[r2SCAN meta-GGA] KZnBP2O8 (C2/c, no. 15): distance to the convex hull = 0.0 meV per atom, cohesive energy = 5.33 eV atom⁻¹, density = 2.99 g/cm³; vs expt.: KZnBP2O8 (monoclinic): density = 2.991 g/cm³ (single crystal, calculated from X-ray cell)
[r2SCAN meta-GGA] LaSc3(BO3)4 (C2/c, no. 15): distance to the convex hull = 0.0 meV per atom, cohesive energy = 7.04 eV atom⁻¹, density = 3.80 g/cm³; vs expt.: density = 3.8 g/cm³ (monoclinic, single crystal, undoped)
[r2SCAN meta-GGA] Cs2SeO3 (P-3m1, no. 164): distance to the convex hull = 0.0 meV per atom, cohesive energy = 3.65 eV atom⁻¹, density = 4.33 g/cm³
[r2SCAN+rVV10] Cs2HgZn2Br6 (P-1, no. 2): distance to the convex hull = 56 meV per atom, cohesive energy = 2.61 eV atom⁻¹, density = 4.43 g/cm³, heat of formation with spin-orbit effects included = -1.280 eV atom⁻¹
[r2SCAN+rVV10] C4H13NO6P2Zn (P-1, no. 2): distance to the convex hull = 24 meV per atom, cohesive energy = 4.32 eV atom⁻¹, density = 2.05 g/cm³
[r2SCAN+rVV10] CsFeScTe3 (P21/m, no. 11): distance to the convex hull = 24 meV per atom, cohesive energy = 3.93 eV atom⁻¹, density = 4.96 g/cm³, heat of formation with spin-orbit effects included = -1.019 eV atom⁻¹
[r2SCAN+rVV10] C7H24NNaO5S2 (P-1, no. 2): distance to the convex hull = 58 meV per atom, cohesive energy = 3.94 eV atom⁻¹, density = 1.34 g/cm³
[r2SCAN+rVV10] C12H12Cl6Cu2Zr (P21/m, no. 11): distance to the convex hull = 93 meV per atom, cohesive energy = 4.75 eV atom⁻¹, density = 2.27 g/cm³
[r2SCAN+rVV10] CsRbSiOSeS (C2/m, no. 12): distance to the convex hull = 61 meV per atom, cohesive energy = 4.23 eV atom⁻¹, density = 3.46 g/cm³
[r2SCAN+rVV10] C2H3N3OS (P-1, no. 2): distance to the convex hull = 181 meV per atom, cohesive energy = 4.50 eV atom⁻¹, density = 1.84 g/cm³
[r2SCAN+rVV10] LiCu5I6 (P3m1): distance to the convex hull = 31 meV per atom, cohesive energy = 2.94 eV atom⁻¹, density = 5.61 g/cm³, heat of formation with spin-orbit effects included = -0.343 eV atom⁻¹
[r2SCAN+rVV10] C10H6O6 (C2/c): distance to the convex hull = 250 meV per atom, cohesive energy = 5.39 eV atom⁻¹, density = 1.74 g/cm³
[r2SCAN+rVV10] Hg2PCl2 (C2/m, no. 12): distance to the convex hull = 0.0 meV per atom, cohesive energy = 2.16 eV atom⁻¹, density = 7.09 g/cm³, heat of formation with spin-orbit effects included = -0.629 eV atom⁻¹
[r2SCAN+rVV10] TlSnBr3 (R3c, no. 161): distance to the convex hull = 44 meV per atom, cohesive energy = 2.91 eV atom⁻¹, density = 5.44 g/cm³, heat of formation with spin-orbit effects included = -0.813 eV atom⁻¹
[r2SCAN meta-GGA] SrAg2ScF8 (P-1, no. 2): distance to the convex hull = 63 meV per atom, cohesive energy = 4.51 eV atom⁻¹, density = 4.89 g/cm³
[r2SCAN+rVV10] LiCuGa2Te4 (I-4, no. 82): distance to the convex hull = 10 meV per atom, cohesive energy = 3.24 eV atom⁻¹, density = 5.35 g/cm³, heat of formation with spin-orbit effects included = -0.501 eV atom⁻¹